Simulation summary

[r²SCAN+rVV10] MnCrGa2 (space group Fm-3m) (remark: another spin order may be lower): net magnetic moment = 4.63 μB/formula unit
[DFT-r2SCAN] CoNi3As4 (space group P63/mmc): net magnetic moment = 0.51 μB/formula unit
[r²SCAN+rVV10] CeAg3Te3 (space group R-3) (remark: the magnetic order is undecided): net magnetic moment = 0.00 μB/formula unit
[r²SCAN+rVV10] inverse spinel nickel aluminum oxide (space group Imma): net magnetic moment = 0.00 μB/formula unit
[DFT-PBEsol] Fe4RhPd3 (space group P4/mmm) (remark: another spin order may be lower): net magnetic moment = 12.86 μB/formula unit
[DFT-r2SCAN] Fe5Ir (space group C2/m) (remark: another spin order may be lower): net magnetic moment = 14.58 μB/formula unit
[DFT-PBEsol] S phase (MgCuAl2): net magnetic moment = 0.00 μB/formula unit
[DFT-PBE] NaGd2F7 (space group C2): net magnetic moment = 0.00 μB/formula unit
[DFT-PBEsol] MoTcP2 (space group P-6m2): net magnetic moment = 0.00 μB/formula unit
[DFT-PBE] ThPd3 (space group Pm-3m): net magnetic moment = 0.00 μB/formula unit
[DFT-HSE06] Ni2PtMn (space group P4/mmm): net magnetic moment = 6.16 μB/formula unit
[r²SCAN+U+rVV10] MnMoTeBr3 (space group Pm): net magnetic moment = 0.00 μB/formula unit